Calculated properties

formula & symmetry & theory & result \\
\hline
Mg5O3 & R3m & r2SCAN meta-GGA & volume of the unit cell (hexagonal axes, 72 atoms) 887.0 Å³; volume per atom 12.32 Å³ \\
Tl2TaF7 & C2/c & r2SCAN meta-GGA & unit cell volume 679.6 Å³; number of formula units Z 4 \\
CrSi2-type tantalum digermanide & - & r2SCAN+SOC & cell volume (9 atoms) 144.2 Å³ \\
LiMn4GaSe6 & P63 & r2SCAN meta-GGA & cell volume V 589.0 Å³; number of formula units Z 2; volume per atom 24.54 Å³ \\
Sc4Co2Cu & R-3m & DFT (PBEsol) & volume of the conventional unit cell (hexagonal axes) 353.8 Å³; number of formula units Z 3 \\
HgCrO4 (mercuric chromate) & Cmcm & r2SCAN meta-GGA & unit cell volume (Z = 4) 360.2 Å³ \\
In2GaP3 & P3m1 & MACE-MPA-0 (machine-learned potential) & unit cell volume (Z = 2) 297.7 Å³; volume per atom 24.81 Å³ \\
Sr2XeO6 & P2_1/c & DFT (PBE) & conventional cell volume 292.7 Å³; number of atoms in the cell 18 \\
RbReNCl5 & I4/mmm & r2SCAN+rVV10 & volume of the conventional unit cell (Z = 4) 971.5 Å³ \\
Na2LaNiGa2Al19O35 & P-1 & r2SCAN meta-GGA & unit cell volume 615.6 Å³; number of formula units Z 1 \\
NaIn2GaI4 & P2/m & PET-MAD-S 1.6 (machine-learned potential) & volume of the unit cell 304.9 Å³; number of atoms in the cell 8 \\
Rb3SrMg2Cl9 & P-3m1 & r2SCAN+rVV10 & unit-cell volume 414.9 Å³; number of atoms in the cell 15; volume per atom 27.66 Å³ \\
β-hafnium oxide phosphate & - & HSE06 hybrid DFT & unit cell volume 680.7 Å³; number of atoms in the cell 52 \\
SrPbY4O8 & Amm2 & MACE-MPA-0 (machine-learned potential) & unit-cell volume 435.8 Å³; number of atoms in the cell 28 \\
Ge3P4 & Fd-3m & r2SCAN+rVV10 & unit cell volume (Z = 8) 1069 Å³ \\
cubic distrontium silicide & Fm-3m & PET-OMAD-S (machine-learned potential) & cell volume V 426.2 Å³; number of atoms in the cell 12 \\
Ti5BSb3 & P6_3/mcm & r2SCAN meta-GGA & cell volume V 302.2 Å³; number of formula units Z 2 \\
B2 ZrRu & Pm-3m & r2SCAN meta-GGA & unit-cell volume 34.64 Å³; number of formula units Z 1 \\
Mg3WP3 & Cmcm & DFT (PBEsol) & cell volume (28 atoms) 504.1 Å³ \\
Ru3Rh3Al2 & Pmmm & DFT (PBEsol) & unit cell volume (Z = 1) 108.3 Å³ \\
Mg2Ir5BeB2 & P4/mbm & r2SCAN meta-GGA & volume of the conventional unit cell 244.2 Å³; number of formula units Z 2 \\
TaTi3C2N2 & P4/mmm & SevenNet-0 (machine-learned potential) & cell volume V 81.81 Å³; number of atoms in the cell 8 \\
HgRu2P & Cmcm & DFT (PBEsol) & cell volume V 243.1 Å³; number of formula units Z 4; volume per atom 15.20 Å³ \\
KCdCl3 (potassium cadmium trichloride) & R-3 & r2SCAN+rVV10 & cell volume (hexagonal axes, Z = 6) 849.0 Å³; volume per atom 28.30 Å³ \\